Computed values

r²SCAN run on Pb₂AlTaO₆ in Fm-3m, No. 225 finished: calculated energy gap = 3.21 eV